According to r2SCAN meta-GGA, CsK2PuO5 (Immm) has a conventional cell volume of 342.2 Å³, a number of formula units Z of 2 and a volume per atom of 19.01 Å³.
According to DFT-LDA, orthorhombic GeS (Pnma) has a conventional cell volume (Z = 4) of 155.7 Å³.
According to r2SCAN meta-GGA, intermetallic CaNb6Ga (I4/mmm, tetragonal) has a conventional cell volume of 635.2 Å³ and a number of atoms in the cell of 32.
According to r2SCAN+U, Ba2MnIrO6 (Fm-3m) has a conventional cell volume (40 atoms) of 543.6 Å³.
At the r2SCAN meta-GGA level, intermetallic Y4NiAu3 (Amm2, orthorhombic) shows a conventional cell volume (Z = 2) of 366.4 Å³ and a volume per atom of 22.90 Å³.
At the r2SCAN meta-GGA level, Ag1 O5 P1 Pd1 (P-1, triclinic) shows a conventional cell volume (16 atoms) of 189.3 Å³.
At the DFT (PBEsol) level, aluminum gallium nitride (Al3GaN4) (P63mc, hexagonal) shows a conventional cell volume of 171.0 Å³ and a number of formula units Z of 2.
At the PET-OMAD-S (machine-learned potential) level, titanium dioxide (TiO2) (P42/nmc, tetragonal) shows a conventional cell volume of 57.81 Å³ and a number of formula units Z of 2.